[r2SCAN] SmMn4Al8 in I4/mmm: formation energy relative to the convex hull = 0.0 meV per atom, density of states at the Fermi level = 0.31 per eV per atom, γ_bare = 9.6 mJ/(mol K²), ρ = 4.77 g/cm3, non-4f contribution to the total magnetic moment = 0.00 μB per formula unit
[r2SCAN] Ti10AuSn6 in P-31m: formation energy relative to the convex hull = 8 meV per atom, cohesive energy Ec = 4.50 eV/atom, density of states at the Fermi level = 0.55 per eV per atom, γ_bare = 22.1 mJ/(mol K²), ρ = 7.14 g/cm3, formation enthalpy with spin-orbit coupling = -0.398 eV/atom
[PET-MAD, harmonic, on a structure that the potential relaxed and DFT didn't] Sc2SbTe5 in C2/m: upper-to-lower edge frequency ratio of the lowest phonon band gap (machine-learning potential, 1 if no gap) = 1.11, zero-point energy from a machine-learned potential = 20.8 meV per atom, vibrational entropy at 298 K from a machine-learning potential = 352.0 J/(mol K)
[r2SCAN] a-W50Nb32Ni18 (remark: a learned potential made the glass; some cells are partly ordered): vibrational entropy at 300 K = 4.31 k_B per atom, energy of zero-point motion = 28.4 meV per atom
[r2SCAN] Y6Mg23Rh in Fm-3m: formation energy relative to the convex hull = 0.0 meV per atom, cohesive energy Ec = 2.46 eV/atom, density of states at the Fermi level = 0.72 per eV per atom, γ_bare = 50.7 mJ/(mol K²), ρ = 2.72 g/cm3
[r²SCAN+rVV10] ThTe in Pm-3m: formation energy relative to the convex hull = 0.0 meV per atom, cohesive energy Ec = 5.71 eV/atom, density of states at the Fermi level = 0.42 per eV per atom, γ_bare = 2.00 mJ/(mol K²), ρ = 10.5 g/cm3, formation enthalpy with spin-orbit coupling = -1.268 eV/atom; vs experimental value: density 10.65 g/cm³ (CsCl type, X-ray density)
[r²SCAN, harmonic, at constant volume] Hf4SiN3 in P6_3/mmc: harmonic phonon specific heat Cph at 298 K using the r2SCAN functional = 165.6 J/(mol K)
[r2SCAN] La3Pt in Cmcm: formation energy relative to the convex hull = 41 meV per atom, cohesive energy Ec = 5.03 eV/atom, density of states at the Fermi level = 1.32 per eV per atom, γ_bare = 12.44 mJ/(mol K²), ρ = 7.84 g/cm3, formation enthalpy with spin-orbit coupling = -0.651 eV/atom